DFT results

NaBa<sub>4</sub>F<sub>10</sub> (space group C2/m) / HSE06 / sizes of the largest moments within atomic spheres (F) 0.48 μB
PrMnGeO5 (space group P-1) / HSE06 (remark: 4f moments left out) / sizes of the largest moments within atomic spheres (Mn) 3.29 μB
Mg14NiVO16 (space group P4/mmm) / HSE06 / sizes of the largest moments within atomic spheres (V) 2.19 μB / sizes of the largest moments within atomic spheres (Ni) 1.69 μB
Ag<sub>2</sub>ZnFeF<sub>7</sub> (space group Imma) / HSE06 / sizes of the largest moments within atomic spheres (Fe) 4.11 μB
Fe<sub>2</sub>TiO<sub>5</sub> (space group Cmc2<sub>1</sub>) / HSE06 / sizes of the largest moments within atomic spheres (Fe) 3.93 μB
Cu<sub>2</sub>HgF<sub>4</sub> (space group C2/c) / HSE06 / sizes of the largest moments within atomic spheres (Cu) 0.74 μB
RuSbO4 (space group P2/c) / HSE06 / sizes of the largest moments within atomic spheres (Ru) 0.65 μB
Na2N2F (space group R-3m) / HSE06 / sizes of the largest moments within atomic spheres (N) 0.14 μB